DFT results

monoclinic CrMoO5P in C2/c, no. 15
functional: r2SCAN+rVV10
cell volume V: 373.8 Å³
number of atoms in the cell: 32

orthorhombic Al4Cu2RuIr in Cmm2, no. 35
functional: mBEEF
unit cell volume: 208.9 Å³
number of atoms in the cell: 16
volume per atom: 13.06 Å³